tetragonal Sr3Ag2Zn4Ge6 (space group I4/mmm) by r²SCAN → unit cell volume (Z = 2) 620.4 Å³
rhombohedral Li2CdPbBr6 (space group R3) by optB88-vdW → volume of the conventional unit cell (hexagonal axes, Z = 3) 847.9 Å³, volume per atom 28.26 Å³
monoclinic Y2Mo4O15 (space group P2_1/c) by revTPSS → unit cell volume (Z = 2) 683.3 Å³, volume per atom 16.27 Å³
orthorhombic Si3GeSn2 (space group Imm2) by MACE-MPA-0 (machine-learned potential) → conventional cell volume 304.7 Å³, number of formula units Z 2, volume per atom 25.39 Å³